According to r²SCAN+rVV10, orthorhombic SnBrF (Cmce) has a lowest optical vibration at Γ of 26 cm⁻¹, a highest vibration at Γ, with the longitudinal shift of 418 cm⁻¹ and a least principal static permittivity of 14.62.

At the r²SCAN level, trigonal HfSiC$_2$ (P3m1) (-2.4% uniaxial strain along [1-100], other dimensions held) shows a hole mass (harmonic mean over directions) of 0.625 m_e.

At the GGA-PBEsol level, rhombohedral platinum dioxide (R$\bar{3}$m) (compare: structure) shows a volume in PBEsol of 12.74 Å³ per atom and a formation energy in PBEsol of -0.536 eV per atom. In experiments on PtO2 (phase not stated), the formation enthalpy is -133.3 kJ/mol.

At the r²SCAN level, hexagonal Zn$_2$Sc (P6/mmm) shows a formation energy of -0.41 eV/atom.

According to r²SCAN+rVV10, trigonal Gd$_2$NCl$_2$ (P$\bar{3}$m1) has a density of 6.28 g/cm³, an energy above competing phases of -10 meV/atom, a cohesive energy of 5.45 eV/atom and a states at Fermi level of 0.24 per eV per atom.

According to r²SCAN+D3(BJ), a sheet of monoclinic Ga$_6$TeSe$_5$ (Cm) (2 layers) (remark: doubtful) has a cleavage energy of 0.28 J/m2.

At the PET-OMat-S+D3(BJ) (machine-learned potential) level, rhombohedral ordered Sc$_{0.5}$In$_{0.5}$N (R$\bar{3}$m) shows an elastic constant C44 of 101.0 GPa, a Poisson's ratio (Hill average) of 0.244, a longitudinal speed of sound in a polycrystal of 7.251 km/s, a transverse speed of sound in a polycrystal of 4.218 km/s and an elastic Debye temperature of 609.1 K.

At the GGA-PBEsol level, tetragonal CuRhTa$_2$ (I4/mmm) shows a resistivity times mean free path, ρλ (mean over directions) of 7.280 10⁻¹⁶ Ω m², a resistivity times mean free path, ρλ (in the basal plane) of 7.072 10⁻¹⁶ Ω m², a resistivity times mean free path, ρλ (along c) of 7.736 10⁻¹⁶ Ω m² and a Poisson's ratio (Hill average) of 0.384.

At the GGA-PBEsol level, trigonal HfZr$_2$C$_3$ (P$\bar{3}$m1) shows a density of 8.751 g/cm³, a mean distance to the nearest neighbour of 2.320 Å, a lattice constant a of 3.287 Å, a lattice constant c of 8.051 Å and a mean distance from the Hf site to its 6 nearest neighbours of 2.311 Å.

At the r²SCAN+rVV10 level, BeCN2 (P63mc) shows a net magnetic moment of 0.00 μB/atom.

At the r²SCAN+rVV10 level, trigonal CaBa$_2$ (P$\bar{3}$m1) shows a volume of 55.9 Å³/atom.

According to r²SCAN, hexagonal Ni$_2$As (P$\bar{6}$2m) has a shear modulus of 25 GPa and a Young's modulus of 73 GPa.